We ran r²SCAN on Al5La12Sn (space group #71) and found that its Bader partial charge averaged over La sites is 0.80 e, its Bader partial charge averaged over Al sites is -1.50 e and its Bader partial charge averaged over Sn sites is -2.07 e.

When C3H9F5OSiTe (space group #14) is calculated with r2SCAN+rVV10, the Bader partial charge averaged over H sites is 0.05 e, the Bader partial charge averaged over Si sites is 3.02 e, the Bader partial charge averaged over C sites is -0.83 e, the Bader partial charge averaged over O sites is -1.36 e, the Bader partial charge averaged over Te sites is 3.80 e and the Bader partial charge averaged over F sites is -0.67 e.

We ran r²SCAN on C2FeLa2 (space group #12) and found that its Bader partial charge averaged over La sites is 1.47 e, its Bader partial charge averaged over Fe sites is 0.33 e and its Bader partial charge averaged over C sites is -1.63 e.

We ran r2SCAN+rVV10 on YIn2GeTe4 (space group P2/m) and found that its Bader partial charge averaged over Y sites is 1.79 e, its Bader partial charge averaged over In sites is 0.62 e, its Bader partial charge averaged over Ge sites is 0.45 e and its Bader partial charge averaged over Te sites is -0.87 e.

We ran r²SCAN on AgAl4Ga3La2 (space group #115) and found that its Bader partial charge averaged over La sites is 1.40 e, its Bader partial charge averaged over Ag sites is -1.45 e, its Bader partial charge averaged over Ga sites is -1.77 e and its Bader partial charge averaged over Al sites is 0.99 e.

We ran r²SCAN on Zr2NiAl (space group P-1) and found that its Bader partial charge averaged over Zr sites is 1.10 e, its Bader partial charge averaged over Ni sites is -2.03 e and its Bader partial charge averaged over Al sites is -0.16 e.

We ran r²SCAN on Co3PdSc2 (space group #194) and found that its Bader partial charge averaged over Sc sites is 1.51 e, its Bader partial charge averaged over Co sites is -0.58 e and its Bader partial charge averaged over Pd sites is -1.29 e.

We ran r²SCAN on Al2Pd5Pt (space group #55) and found that its Bader partial charge averaged over Pd sites is -0.52 e, its Bader partial charge averaged over Pt sites is -1.09 e and its Bader partial charge averaged over Al sites is 1.85 e.

We ran r2SCAN+U on Br8KPuSr2 (space group #10) and found that its Bader partial charge averaged over K sites is 0.85 e, its Bader partial charge averaged over Sr sites is 1.61 e, its Bader partial charge averaged over Pu sites is 1.98 e and its Bader partial charge averaged over Br sites is -0.76 e.

When RuZn2Si (space group P63/mmc) is calculated with r²SCAN, the Bader partial charge averaged over Ru sites is -1.53 e, the Bader partial charge averaged over Zn sites is 0.31 e and the Bader partial charge averaged over Si sites is 0.90 e.

When Ca2Pd4ZnSb3 (space group P-4m2) is calculated with r²SCAN, the Bader partial charge averaged over Ca sites is 1.46 e, the Bader partial charge averaged over Pd sites is -0.73 e, the Bader partial charge averaged over Zn sites is 0.30 e and the Bader partial charge averaged over Sb sites is -0.10 e.

When Al2B28Be (space group #1) is calculated with r²SCAN, the Bader partial charge averaged over Be sites is 1.69 e, the Bader partial charge averaged over Al sites is 2.42 e and the Bader partial charge averaged over B sites is -0.23 e.